First-principles data

formula, space group, method, result
2H-AgFeO₂, #194, r2SCAN+U shifted to the HSE06 gap, calculated onset energy in excess of the band gap Eg 0.27 eV; optical absorption edge at 10 μm⁻¹ (direct transitions only) 2.91 eV; direct absorption coefficient at 589 nm 0.00 per μm; maximum theoretical PV efficiency for a 0.5-micrometer-thick absorber (direct absorption only) 6.6 %
tetragonal CuMnTaO₆, #102, HSE, largest absolute integrated magnetization in any Mn atomic sphere 2.60 μB; largest absolute integrated magnetization in any Cu atomic sphere 1.12 μB; largest absolute integrated magnetization in any O atomic sphere 0.15 μB